Simulation summary

At the DFT (r2SCAN) level, ZrBeSi (space group P6_3/mmc, no. 194) shows a unit cell volume (Z = 2) of 87.18 Å³.

According to MACE-MPA-0+D3(BJ) (machine-learned potential), BiSbSeTe2 (space group R3m, no. 160) has a unit cell volume (hexagonal axes) of 465.1 Å³ and a number of atoms in the cell of 15.

At the r2SCAN+rVV10 level, Be5PoTe4 (space group R3m) shows a unit cell volume (hexagonal axes, 30 atoms) of 686.7 Å³.

At the r2SCAN+rVV10 level, Cs2AgRhCl6 (space group Fm-3m) shows a unit cell volume of 1028 Å³, a number of formula units Z of 4 and a volume per atom of 25.70 Å³.

According to WC, Al2PAs (space group R3m, no. 160) has a unit cell volume (hexagonal axes) of 264.2 Å³, a number of atoms in the cell of 12 and a volume per atom of 22.02 Å³.

According to PET-OMAD-S (machine-learned potential), Hf2Au (space group I4/mmm, no. 139) has a unit cell volume of 119.1 Å³ and a number of atoms in the cell of 6.

According to DFT (PBEsol), CaLaPTe (space group R3m) has a unit cell volume (hexagonal axes, Z = 3) of 346.5 Å³.

According to DFT (PBEsol), Nb6BiSb (space group Pm-3, no. 200) has a unit cell volume (8 atoms) of 146.1 Å³.

According to DFT (LDA), Hf3ZrN4 (space group Pm-3m) has a unit cell volume of 89.94 Å³ and a number of atoms in the cell of 8.

According to DFT (PBEsol), LiInSi2O6 (space group Pmm2, no. 25) has a unit cell volume of 102.7 Å³ and a number of atoms in the cell of 10.

According to vdW-DF-C09, BaHfPt2 (space group Amm2, no. 38) (remark: doubtful: it relaxed to a cell whose proportions differ from the given one's by over 8%) has a unit cell volume of 191.9 Å³, a number of formula units Z of 2 and a volume per atom of 23.99 Å³.

At the HSE03 level, Ti6InBi (space group P-6m2) shows a unit cell volume of 144.8 Å³ and a number of atoms in the cell of 8.

At the r2SCAN+rVV10 level, TbTe3 (space group Cmcm, no. 63) shows a unit cell volume of 479.4 Å³, a number of atoms in the cell of 16 and a volume per atom of 29.96 Å³.

According to DFT (r2SCAN), KLiS (space group P63/mmc) has a unit cell volume of 136.4 Å³ and a number of formula units Z of 2.

According to BEEF-vdW, SiGeS2Se2 (space group P2_1, no. 4) has a unit cell volume (12 atoms) of 351.8 Å³.

At the hybrid DFT (HSE06) level, Sr2SnO4 (space group P4_2/ncm, no. 138) shows a unit cell volume (Z = 4) of 415.2 Å³.

According to r2SCAN+rVV10, CsPt3CdIn4 (space group P-4m2) has a unit cell volume (Z = 2) of 437.4 Å³.

According to PET-OMat-S (machine-learned potential), Mn2Fe3 (space group Fmmm, no. 69) has a unit cell volume of 226.0 Å³ and a number of formula units Z of 4.

According to DFT (r2SCAN), TiRh3Zn2 (space group Cmmm, no. 65) has a unit cell volume (Z = 4) of 327.6 Å³ and a volume per atom of 13.65 Å³.

According to PET-OMat-S (machine-learned potential), c-TiS2 has a unit cell volume (48 atoms) of 948.9 Å³ and a volume per atom of 19.77 Å³.

According to PET-OMat-S+D3(BJ) (machine-learned potential), ZnN3 (space group P2_1/c, no. 14) has a unit cell volume of 214.0 Å³ and a number of atoms in the cell of 16.

According to AM05, Au4In7Sb (space group P-43m, no. 215) has a unit cell volume (12 atoms) of 284.1 Å³ and a volume per atom of 23.67 Å³.

According to MEAM (force field), Fe3Co3Ni2 (space group Pmmm, no. 47) has a unit cell volume (8 atoms) of 90.57 Å³.

According to DFT (PBEsol), BeCdZn2Te4 (space group Cm) has a unit cell volume of 444.8 Å³ and a number of formula units Z of 2.